Task: estimate the r2SCAN meta-GGA result for O₄RhV in Cmcm.
Answer: conventional cell volume (Z = 4) 288.2 Å³

Q: What does DFT (PBE) give for double perovskite Ba₂O₆WZn?
A: The conventional cell volume (Z = 4) is 551.2 Å³ and the volume per atom is 13.78 Å³.

Task: estimate the r2SCAN+rVV10 result for NaSbTe2 in R-3m.
Answer: volume of the conventional unit cell (hexagonal axes) 372.0 Å³, number of formula units Z 3 and volume per atom 31.00 Å³

Task: estimate the PET-MAD-S 1.6 (machine-learned potential) result for Cl₂KNa in Cmcm.
Answer: volume of the conventional unit cell 457.2 Å³, number of atoms in the cell 16 and volume per atom 28.58 Å³

Q: What does r2SCAN+D3(BJ) give for MoW3S7Te in P3m1?
A: The unit cell volume (12 atoms) is 225.1 Å³.

Task: estimate the r2SCAN meta-GGA result for HfMoV₂ in Immm.
Answer: unit cell volume 131.4 Å³ and number of formula units Z 2

Task: estimate the HSE06 hybrid DFT result for Li₂MgSb₂Zn in Pmc2₁.
Answer: unit cell volume 265.8 Å³ and number of formula units Z 2

Task: estimate the PET-OMat-S (machine-learned potential) result for beta-Mg₂Si.
Answer: unit cell volume 258.0 Å³ and number of formula units Z 4

Task: estimate the r2SCAN+D4 result for NbVO2(AsO4)2 in P4/n.
Answer: conventional cell volume (28 atoms) 332.4 Å³

Task: estimate the HSE06 hybrid DFT result for Br₂PSbSr₄ in I4̄m2.
Answer: unit cell volume (Z = 2) 552.0 Å³ and volume per atom 34.50 Å³

Q: What does PBE+D3 give for K₃S₄Sb in Cmc2₁?
A: The unit cell volume is 900.2 Å³, the number of atoms in the cell is 32 and the volume per atom is 28.13 Å³.

Task: estimate the r2SCAN meta-GGA result for X1-O₅SiSm₂.
Answer: unit cell volume (32 atoms) 424.0 Å³

Q: What does DFT (PBE) give for FIK₂ in P4/mmm?
A: The unit cell volume (Z = 1) is 146.4 Å³ and the volume per atom is 36.59 Å³.

Q: What does r2SCAN meta-GGA give for Ag₂KS₄Sb in I4̄2m?
A: The unit cell volume (16 atoms) is 406.2 Å³ and the volume per atom is 25.39 Å³.

Task: estimate the r2SCAN+rVV10 result for BaCoRuP2 in I-4m2.
Answer: unit cell volume (Z = 2) 186.2 Å³

Q: What does r2SCAN+rVV10 give for CdFr₂Se₂ in Ibam?
A: The conventional cell volume (20 atoms) is 786.8 Å³.